Pnma platinum silicide (011) on an I4/mmm bismuth oxytelluride (112) substrate by r2SCAN+rVV10 => d_min (film–substrate) 1.65 Å
Fddd BaAu2P4(001) on a P-3m1 MgO2H2(0001) substrate by r2SCAN+rVV10 => d_min (film–substrate) 2.46 Å
I41/a BaWO4(001) on Fd-3m CoCr2O4(100) by r2SCAN+rVV10 => d_min (film–substrate) 2.02 Å, dipole potential step across the interface -0.81 eV
C2/m CuAl(11-2) on a R-3m RbYS2(10-14) substrate by r2SCAN+rVV10 => d_min (film–substrate) 2.31 Å, dipole potential step across the interface 1.69 eV
Fm-3m gold(100) on a R-3m gallium germanium telluride (0001) substrate by r2SCAN+rVV10 => d_min (film–substrate) 2.86 Å, dipole potential step across the interface 0.955 eV
Fd-3m TiW(110) [bcc (110)] on a Fm-3m hafnium oxide (110) substrate by r2SCAN+rVV10 => d_min (film–substrate) 2.12 Å, dipole potential step across the interface 2.68 eV
Fm-3m niobium nitride (100) on a R3m IGZO(11-20) substrate by r2SCAN+rVV10 => d_min (film–substrate) 2.03 Å, dipole potential step across the interface -0.91 eV
P6/mmm LaGa2(10-12) on a P21/c neodymium diselenide (100) substrate by r2SCAN+rVV10 => d_min (film–substrate) 3.18 Å, dipole potential step across the interface -2.24 eV
Pm-3m NdB6(111) on Fddd Ag2SeO4(001) by r2SCAN+rVV10 => d_min (film–substrate) 2.41 Å, dipole potential step across the interface -1.34 eV
Pa-3 MgSe2(110) on Im-3 CoSb3(110) by r2SCAN+rVV10 => d_min (film–substrate) 2.33 Å
C2/m niobium diarsenide (20-1) on a P-4m2 Si3Ge(210) [diamond structure (310)] substrate by r2SCAN+rVV10 => d_min (film–substrate) 2.31 Å, dipole potential step across the interface 0.469 eV
Cmcm CrB(010) on P21/c As2Se3(010) by r2SCAN+rVV10 => d_min (film–substrate) 2.18 Å, dipole potential step across the interface -0.61 eV